{"compound": "Au3SF2", "space_group": "#71", "system": "+0.8% [100] uniaxial strain", "method": "PBEsol+D3(BJ)", "density of electronic states g(E) within roughly 0.2 eV on either side of the Fermi level [states/eV per atom]": 0.249}
{"compound": "rhombohedral perovskite PrAlO3", "method": "HSE12s", "largest on-site spin moment [Bohr magnetons]": 1.925}
{"compound": "Ag2CuZn", "space_group": "#99", "system": "lattice fixed to that of Ir2CuZn", "method": "r2SCAN+rVV10", "density of electronic states g(E) within roughly 0.2 eV on either side of the Fermi level [states/eV per atom]": 0.260}
{"compound": "MgPb4S5", "space_group": "R-3m", "system": "-1.5% uniaxial strain along [11-20]", "method": "r2SCAN meta-GGA", "strain-induced change in total energy [meV/atom]": 1.152, "uniaxial stress σ (positive in tension) [GPa]": -0.966}
{"compound": "Hf3C2O", "space_group": "#164", "method": "DFT-LDA", "density of electronic states g(E) within roughly 0.2 eV on either side of the Fermi level [states/eV per atom]": 0.294}
{"compound": "C4Cl6", "space_group": "#12", "method": "DD-PBE0", "computed lowest direct band-gap energy E_dir [eV]": 7.807}
{"compound": "ZnAu2F12", "space_group": "#15", "method": "r2SCAN meta-GGA", "average volume per atom [A^3/atom]": 13}
{"compound": "sulvanite (Cu3VS4)", "system": "native vanadium interstitial", "method": "r2SCAN with HSE06 band edges", "unpaired-spin count for q = +2": 3, "unpaired-spin count for q = +1": 4, "unpaired-spin count for q = 0": 5, "unpaired-spin count for q = -1": 2}
{"compound": "amorphous Hf2Si2O5N2", "system": "O on N's site", "method": "HSE06 hybrid DFT", "remark": "this method missed its lab check in oxides; a learned potential made the glass", "1σ site-to-site variation in the vertical trap level above EV, charge state change -1 to 0 [eV]": 1.10}
{"compound": "ordered Fe5Ga0.5Al2.5", "space_group": "#97", "method": "r2SCAN meta-GGA", "computed VBM–CBM gap [eV]": 0.0}
{"compound": "GaAl2P3", "space_group": "#119", "system": "+2% equibiaxial strain in (001)", "method": "PBEsol+D3(BJ)", "average volume per atom [A^3/atom]": 20}
{"compound": "K2MnI5Br", "space_group": "I4mm", "method": "HSE06 hybrid DFT", "density of electronic states g(E) within roughly 0.2 eV on either side of the Fermi level [states/eV per atom]": 0.189, "spin polarization near EF [%]": 50.65, "largest on-site spin moment [Bohr magnetons]": 3.926}
{"compound": "HoTm5N6", "space_group": "C2/m", "method": "r2SCAN meta-GGA", "remark": "4f levels left out", "convex hull distance ΔE_hull [meV/atom]": 4, "mass density [g/cm³]": 10.98}
{"compound": "PbAl2Sb2O7", "space_group": "#155", "method": "r2SCAN meta-GGA", "electron effective mass in the ab plane [m_0]": 0.60}
{"compound": "CaPdAu", "space_group": "Imma", "method": "HSE06 hybrid DFT", "remark": "doubtful: it includes the strain energy of another functional's geometry", "formation energy from the elements [eV atom⁻¹]": -0.8}
{"compound": "BaPd2As2", "space_group": "P4/mmm", "method": "r2SCAN+rVV10", "shear modulus of elasticity [GPa]": 31, "E [GPa]": 80}